Computed values

Within evGW0@PBEsol, orthorhombic Sn$_2$Al$_2$AgLiSe$_8$ (Imm2) (uniaxial strain ε = +1.5% along [001]) is found to have a threshold energy for strong absorption (10 per micrometer) of 2.727 eV, a power reflection coefficient at 589 nm of 24.39 %, a n at 589 nm of 2.901, a k (589 nm) of 0.359, a n at 193 nm of 2.124 and a k (193 nm) of 2.304. Within r2SCAN, orthorhombic Ba$_2$F$_5$(010) surface (Ibam) (terminated by F over Ba) is found to have a vacuum work function of 7.89 eV. Within HLE16, tetragonal Au$_2$K$_3$Br (P4/mmm) is found to have a conduction-band effective mass of 0.45 m0. Mg3Au2In3 (P-62m) was studied in r2SCAN, where its V/N equals 20.6 Å^3/atom. Within r2SCAN, TiNb3N6 (P21/m) is found to have a V/N of 9.8 Å^3/atom. Within r2SCAN, orthorhombic SnCoCuS$_4$ (Imma) (temperature: 600 K) is found to have a lattice contribution to the thermal conductivity of 3.5 W m⁻¹ K⁻¹, an isotopically pure κ$_{ph}$ of 3.5 W m⁻¹ K⁻¹, a lattice thermal conductivity at a grain size of 100 nm of 2.2 W m⁻¹ K⁻¹, a lattice thermal diffusivity α$_L$ of 1.6 mm²/s, an isochoric volumetric heat capacity of 2.25 MJ/(m³ K) and a heat-capacity-weighted anharmonic linewidth (% of frequency) of 3.8. Within r²SCAN+rVV10, orthorhombic C$_8$H$_{12}$CoN$_2$O$_4$S (Pmc2$_1$) is found to have a N-site V$_{zz}$ of -6.61 ×10²¹ V/m², a η of the EFG at N of 0.36, a size of the N NMR quadrupolar coupling C$_Q$ of 3.27 MHz, a highest N NQR frequency of 2.74 MHz, a Co-site V$_{zz}$ of -11.9 ×10²¹ V/m² and a η of the EFG at Co of 0.93. tetragonal Bi$_2$SnAu$_4$Sb (I4/mmm) was studied in r²SCAN+rVV10, where its gold 5d density of states at the Fermi energy per eV per gold atom equals 0.10, its tin 5s density of states at the Fermi energy per eV per tin atom equals 0.047, its tin 5p density of states at the Fermi energy per eV per tin atom equals 0.51, its bismuth 6s density of states at the Fermi energy per eV per bismuth atom equals 0.026, its bismuth 6p density of states at the Fermi energy per eV per bismuth atom equals 0.60 and its antimony 5s density of states at the Fermi energy per eV per antimony atom equals 0.036. Within r²SCAN+U, monoclinic Nb$_2$Fe$_4$O$_9$ (Cc) is found to have a conduction-band effective mass of 3.70 m0. Within r²SCAN+U, SrHfVO5 (C2/c) (remark: without LO-TO splitting) is found to have a top zone-centre optical mode of 865 1/cm. tetragonal Ni$_9$CoFe$_2$ (P4/mmm) was studied in r2SCAN, where its modulus of rigidity (G) equals 98.5 GPa, its E equals 256 GPa, its Poisson's ratio ν equals 0.30, its density equals 8.97 g cm⁻³, its K equals 211 GPa and its universal anisotropic index equals 1.2. Within r²SCAN+U and HSE06, monoclinic CrAl$_3$O$_6$ (Pc) is found to have a strongest infrared line wavenumber of 556 1/cm, an I$_{IR}$ of the strongest band of 1326 km/mol, a summed IR intensity ΣI_IR of 8343 km/mol and a maximum polar-mode LO frequency ω$_{LO}$ of 866 1/cm. rhombohedral GaCu$_6$PtBa$_2$ (R$\bar{3}$m) was studied in r2SCAN, where its modulus of rigidity (G) equals 20.7 GPa, its E equals 56.9 GPa, its Poisson's ratio ν equals 0.37, its density equals 7.72 g cm⁻³, its K equals 74.2 GPa and its universal anisotropic index equals 4.2. Within PET-MAD-S 1.6 (machine-learned potential), half-Heusler CdNaAs is found to have a lowest optical-branch frequency at the BZ center (negative for an imaginary mode) of 127.8 1/cm. Within r2SCAN, monoclinic Sn$_4$Zn$_2$Sr$_3$ (C2/m) is found to have a strontium 4d density of states at the Fermi energy per eV per strontium atom of 0.35, a zinc 3d density of states at the Fermi energy per eV per zinc atom of 0.004, a tin 5s density of states at the Fermi energy per eV per tin atom of 0.027 and a tin 5p density of states at the Fermi energy per eV per tin atom of 0.15. Within r2SCAN, trigonal Pb$_3$Sr$_9$N$_2$ (P$\bar{3}$m1) is found to have a shortest Sr–N distance of 2.48 Å and a shortest Sr–Pb distance of 3.72 Å. ZnO (F-43m) (+2.4% uniaxial strain along [001]) was studied in PBEsol, where its lowest optical-branch frequency at the BZ center (negative for an imaginary mode) equals 376.4 1/cm. Within r²SCAN with HSE06 band edges, interstitial B in Al4B6O15 (R3) (remark: further charges may be stable) is found to have a number of unpaired electrons per defect of charge +3 of 0.00, a number of unpaired electrons per defect of charge +1 of 0.00, a number of unpaired electrons per defect of charge 0 of 1, a number of unpaired electrons per defect of charge -1 of 0.00 and a number of unpaired electrons per defect of charge -3 of 0.00. rhombohedral ScY$_2$LaSe$_6$ (R3) was studied in r²SCAN+rVV10, where its selenium 4p band centre (filled states only, valence band top at zero) equals -1.70 eV. xenotime holmium phosphate was studied in revPBE (remark: the highest polar mode's), where its ω$_{TO}$(Γ) equals 998 1/cm. alpha-copper pyroarsenate was studied in r2SCAN, where its bulk modulus B equals 77 GPa. telluronevskite (Bi3TeSe2) (P-3m1) was studied in r²SCAN+rVV10, where its bismuth 6s density of states at the Fermi energy per eV per bismuth atom equals 0.004, its bismuth 6p density of states at the Fermi energy per eV per bismuth atom equals 0.066, its tellurium 5s density of states at the Fermi energy per eV per tellurium atom equals 0.011, its tellurium 5p density of states at the Fermi energy per eV per tellurium atom equals 0.015 and its selenium 4p density of states at the Fermi energy per eV per selenium atom equals 0.008. cubic TaN (100) with a C11b TaNi$_2$ (001) overlayer was studied in r²SCAN+rVV10, where its interfacial work of separation equals 3.46 J/m², its closest atomic contact across the interface equals 1.98 Å and its work function of TaNi$_2$ minus that of TaN equals 2.10 eV. Within PBEsol+D3(BJ), tetragonal Ga$_2$InAlAs$_4$ (P$\bar{4}$2m) is found to have a calculated energy band gap of 0.39 eV.